{"formula": "RuIrLa4Ca4", "sg": "I4/mmm, #139", "xc": "PET-OMat-S (machine-learned potential)", "lowest zone-center optical phonon frequency (negative if imaginary) [1/cm]": -33.53}
{"formula": "In4Al3P4Bi3", "sg": "R3m, #160", "xc": "DFT (r2SCAN)", "lowest zone-center optical phonon frequency (negative if imaginary) [1/cm]": 20.11}
{"formula": "Sn3Bi2Sb6", "sg": "R3m, #160", "xc": "DFT-PBEsol", "lowest zone-center optical phonon frequency (negative if imaginary) [1/cm]": 27.11}
{"formula": "Zn2GeSiN4", "sg": "I-42m, #121", "case": "-3% uniaxial deformation along [001], cell otherwise fixed", "xc": "DFT-PBEsol", "lowest zone-center optical phonon frequency (negative if imaginary) [1/cm]": 184.8}
{"formula": "CsKLi2ZrSe4", "sg": "P2", "case": "-1% uniaxial strain along [100]", "xc": "DFT-PBEsol", "lowest zone-center optical phonon frequency (negative if imaginary) [1/cm]": 25.80, "relative permittivity ε_r (electronic contribution, averaged over directions)": 4.260, "n_∞ (orientational average)": 2.064}
{"formula": "MgSc2SnN4", "sg": "I-42m", "xc": "r²SCAN+D3(BJ)", "lowest zone-center optical phonon frequency (negative if imaginary) [1/cm]": 192.8, "relative permittivity ε_r (electronic contribution, averaged over directions)": 5.664, "n_∞ (orientational average)": 2.380, "extraordinary minus ordinary refractive index": 0.014}
{"formula": "Zn3Ga5", "sg": "R-3m", "xc": "DFT-PBEsol", "lowest zone-center optical phonon frequency (negative if imaginary) [1/cm]": -38.31}
{"formula": "C17H22B10", "sg": "P-1", "case": "at 0.5 GPa", "xc": "r²SCAN+D3(BJ)", "lowest zone-center optical phonon frequency (negative if imaginary) [1/cm]": 47.02}